crystal  symmetry  method  result
CaZn₃  Cmcm, No. 63  r2SCAN  unit cell volume (16 atoms) 299.5 Å³
W₅MoN₆  P3m1, No. 156  r2SCAN  unit cell volume (12 atoms) 140.2 Å³